- CaAg₈Ga₄ (I4/mmm, #139): r2SCAN width of the hyperbolic frequency range 0.00 eV, avg. Im ε_inter for λ from 800 to 2500 nm 49
- CaB2C2 (P4/mbm): r2SCAN width of the hyperbolic frequency range 0.30 eV, avg. Im ε_inter for λ from 800 to 2500 nm 5.4
- SrCd2 (Imma): r2SCAN width of the hyperbolic frequency range 0.00 eV, avg. Im ε_inter for λ from 800 to 2500 nm 34
- Ag₃ZnAl₄ (Immm, #71): r2SCAN width of the hyperbolic frequency range 0.00 eV, avg. Im ε_inter for λ from 800 to 2500 nm 43
- Y₁₂Pd₅In (Immm, #71): r2SCAN width of the hyperbolic frequency range 0.00 eV, avg. Im ε_inter for λ from 800 to 2500 nm 39
- La₂RhZn₁₆ (R3m, #160): r2SCAN width of the hyperbolic frequency range 0.00 eV, avg. Im ε_inter for λ from 800 to 2500 nm 57
- SrRuAs₂ (P4/nmm, #129): r2SCAN width of the hyperbolic frequency range 1.07 eV, avg. Im ε_inter for λ from 800 to 2500 nm 10
- Fe₅Ni₄ (I4/mmm, #139): r2SCAN width of the hyperbolic frequency range 0.00 eV, avg. Im ε_inter for λ from 800 to 2500 nm 31
- La₅In₂Ga (Pbam, #55): r2SCAN width of the hyperbolic frequency range 0.00 eV, avg. Im ε_inter for λ from 800 to 2500 nm 42
- Sc4Pt5Zn (P4/mmm): r2SCAN width of the hyperbolic frequency range 0.00 eV, avg. Im ε_inter for λ from 800 to 2500 nm 23
- SmPd₂Ge₂ (I4/mmm, #139): r2SCAN width of the hyperbolic frequency range 0.00 eV, avg. Im ε_inter for λ from 800 to 2500 nm 25
- Sr₂Pt₄BiSb₃ (P4̄m2, #115): r2SCAN width of the hyperbolic frequency range 0.00 eV, avg. Im ε_inter for λ from 800 to 2500 nm 33